Ca3Ni2O5 (Immm) / r²SCAN / unit cell volume (20 atoms): 234.6 Å³
COF2 (Cmcm) / rev-vdW-DF2 / volume of the conventional unit cell: 240.2 Å³ / number of formula units Z: 4
B3 beryllium telluride / PBEsol / cell volume V (Z = 4): 176.8 Å³ / volume per atom: 22.10 Å³
kotulskite (palladium monotelluride) / r²SCAN / unit cell volume: 87.04 Å³ / number of formula units Z: 2
C10H14O4Pt (P-1) / r2SCAN+D3(BJ)-ATM+SOC / unit cell volume: 267.9 Å³ / number of atoms in the cell: 29 / volume per atom: 9.238 Å³
K2Ba2SCl4 (P4/nmm) / r²SCAN / volume of the conventional unit cell: 569.2 Å³ / number of formula units Z: 2
ZrCoAs (P-42m) / r²SCAN / cell volume: 204.4 Å³ / number of formula units Z: 4
PbZn3S4 (P-43m) / r2SCAN+rVV10+SOC / cell volume V: 181.8 Å³ / number of atoms in the cell: 8
Mg2ZrTiO6 (R3) / N12 / unit-cell volume (hexagonal axes, 60 atoms): 634.6 Å³
LaO2 (P42/mnm) / PBEsol / unit cell volume: 96.08 Å³ / number of atoms in the cell: 6
Zr3Ta8C7 (C2/m) / r²SCAN / unit-cell volume: 493.9 Å³ / number of atoms in the cell: 36
CdCoCr4S8 (F-43m) / r²SCAN / conventional cell volume (Z = 4): 1031 Å³
CaRhP (I41md) / r²SCAN / cell volume V (12 atoms): 228.5 Å³
tetradymite-type Sb2Te2Se (R-3m) / PBE+D3 / unit cell volume (hexagonal axes): 446.8 Å³ / number of formula units Z: 3
InAlNbSe5 (C2) / r2SCAN+rVV10 / cell volume V: 1681 Å³ / number of formula units Z: 8 / volume per atom: 26.27 Å³
Sr4ZrN4 (P-1) / r²SCAN / unit cell volume (18 atoms): 355.5 Å³
LaPtPd4 (Cmmm) / MACE-MPA-0 (machine-learned potential) / unit-cell volume: 229.4 Å³ / number of atoms in the cell: 12 / volume per atom: 19.12 Å³
ZrTa2N (P4/nmm) / r²SCAN / unit cell volume (Z = 2): 123.2 Å³ / volume per atom: 15.40 Å³
TaMoC2 (R-3m) / LDA / unit cell volume (hexagonal axes, 12 atoms): 124.1 Å³ / volume per atom: 10.34 Å³
Li2CaOS (P4/mmm) / BLYP / unit-cell volume (Z = 1): 75.72 Å³
ZrHf2S (Cmcm) / PBEsol / unit cell volume (16 atoms): 294.8 Å³ / volume per atom: 18.42 Å³
CaBiO2I (Cmcm) / MACE-MPA-0 (machine-learned potential) / unit cell volume (Z = 4): 443.2 Å³ / volume per atom: 22.16 Å³
CsNaTa2O6 (Fm-3m) / MACE-MPA-0+D3(BJ) (machine-learned potential) / unit cell volume: 531.5 Å³ / number of formula units Z: 4 / volume per atom: 13.29 Å³
LaZr2Ru2 (I4/mmm) / r²SCAN / volume of the unit cell (10 atoms): 225.7 Å³
DySCl (Pmmn) / r2SCAN+D4 / conventional cell volume (Z = 2): 160.3 Å³
PbCd2SnSe4 (Pmm2) / PBEsol / cell volume V (8 atoms): 199.4 Å³ / volume per atom: 24.92 Å³
K2ClBr (R-3m) / AM05 / cell volume V (hexagonal axes): 412.4 Å³ / number of formula units Z: 3
DyCoSi2 (Cmcm) / r²SCAN / volume of the unit cell (Z = 4): 255.8 Å³ / volume per atom: 15.99 Å³
BaSrAl4 (Imm2) / r2SCAN+D3(BJ)+SOC / unit cell volume: 308.8 Å³ / number of formula units Z: 2
Lu2NbVO8 (I-4m2) / SCAN+rVV10 / volume of the unit cell (Z = 2): 317.6 Å³ / volume per atom: 13.23 Å³
Cu3VTe2Se2 (Cmm2) / r2SCAN+rVV10 / cell volume V: 369.6 Å³ / number of formula units Z: 2
NaInS (Cmcm) / PET-MAD-S 1.6 (machine-learned potential) / unit-cell volume: 301.2 Å³ / number of formula units Z: 4